{"formula": "Al4Ni13Y6", "sg": "Im-3m, cubic", "xc": "r2SCAN", "mean Bader charge (Y) [e]": 1.59, "mean Bader charge (Ni) [e]": -1.14, "mean Bader charge (Al) [e]": 1.31}
{"formula": "AlBa2LaTe5", "sg": "Cmc21, orthorhombic", "xc": "r2SCAN+rVV10", "mean Bader charge (Ba) [e]": 1.42, "mean Bader charge (La) [e]": 1.73, "mean Bader charge (Al) [e]": 1.91, "mean Bader charge (Te) [e]": -1.30}
{"formula": "Li2ZrS3", "sg": "C2/m", "xc": "r2SCAN", "mean Bader charge (Li) [e]": 0.91, "mean Bader charge (Zr) [e]": 2.22, "mean Bader charge (S) [e]": -1.35}
{"formula": "Ba3O6Sb", "sg": "P21/c, monoclinic", "xc": "r2SCAN", "mean Bader charge (Ba) [e]": 1.58, "mean Bader charge (Sb) [e]": 3.03, "mean Bader charge (O) [e]": -1.30}
{"formula": "xenotime yttrium orthophosphate", "xc": "r2SCAN", "mean Bader charge (Y) [e]": 2.35, "mean Bader charge (P) [e]": 3.88, "mean Bader charge (O) [e]": -1.56}
{"formula": "Co3Fe2Pt", "sg": "P-1, triclinic", "xc": "r2SCAN", "mean Bader charge (Fe) [e]": 0.36, "mean Bader charge (Co) [e]": 0.11, "mean Bader charge (Pt) [e]": -1.05}
{"formula": "Gd2HfO5", "sg": "Cmcm", "xc": "r2SCAN", "mean Bader charge (Gd) [e]": 2.14, "mean Bader charge (Hf) [e]": 2.70, "mean Bader charge (O) [e]": -1.40}
{"formula": "BiCoS", "sg": "P213, cubic", "xc": "r2SCAN", "mean Bader charge (Bi) [e]": 0.57, "mean Bader charge (Co) [e]": 0.26, "mean Bader charge (S) [e]": -0.83}